- AgNTe2 (Cmmm): r2SCAN+rVV10 unscreened Drude plasma frequency ħω_p 4.68 eV, unscreened plasma energy (minimum over polarisation directions) 0.07 eV, lowest volume plasmon energy Ep 2.95 eV, transparency bandwidth above the plasmon resonance 0.00 eV, −Re(ε)/Im(ε) at a wavelength of 633 nm 1.5, opaque-surface solar absorptance α_sol 42 %
- tetragonal TiAl3 (I4/mmm): r2SCAN with the coupling to phonons linear specific heat coefficient γel (r2SCAN, incl. any SOC correction) 3.19 mJ/(mol K²)
- hexagonal RbVCl3 (P63/mmc): r2SCAN+U+rVV10 mean-field ordering temperature 544 K, ΘCW -582 K
- C26H36N2O2 (P-1): HSE06 hybrid DFT calculated Eg (direct) 4.68 eV, calculated energy gap including spin-orbit interaction 4.63 eV